crystal & symmetry & method & r²SCAN ΔE_ads(H) [eV] \\
\hline
monoclinic TiTa₅C₆ & C2/m & r2SCAN & 0.041 \\